With revPBE+D3, we obtain for Ag₂In₂GeSe₆ [Cc, monoclinic] a cell volume V (44 atoms) of 1104 Å³ and a volume per atom of 25.08 Å³.
With PET-OMat-S (machine-learned potential), we obtain for RuCoCu₂Al₂ [Fmm2, orthorhombic] (remark: doubtful: it relaxed to a cell whose proportions differ from the given one's by over 8%) a cell volume V of 320.2 Å³, a number of formula units Z of 4 and a volume per atom of 13.34 Å³.
Calculations on Li₂RuTeO₆ [Pnn2, orthorhombic] with r2SCAN yield a cell volume V of 209.2 Å³ and a number of atoms in the cell of 20.
Calculations on PtMn [R-3m] with PET-OMat-S (machine-learned potential) (remark: not the ground state) yield a cell volume V (hexagonal axes, 12 atoms) of 160.4 Å³.
Calculations on gamma-titanium aluminide with LDA yield a cell volume V of 30.40 Å³ and a number of formula units Z of 1.
With r2SCAN, we obtain for HfSnSO₃ [Cm, monoclinic] a cell volume V (Z = 4) of 345.5 Å³ and a volume per atom of 14.40 Å³.
With r²SCAN+rVV10, we obtain for KBiTe₂ [R3̄m, rhombohedral] a cell volume V (hexagonal axes, 12 atoms) of 436.3 Å³.
Calculations on C6H10INPbS2 [P-1] with PET-OMAD-S+D3(BJ) (machine-learned potential) yield a cell volume V (42 atoms) of 475.8 Å³ and a volume per atom of 11.33 Å³.